Calculated properties

HfS₈SnV₂ (P2/m, no. 10), spin-restricted; SCAN+rVV10 (remark: doubtful: it includes the strain energy of another functional's geometry); energy relative to the ferromagnetic start: 271.8 meV per V atom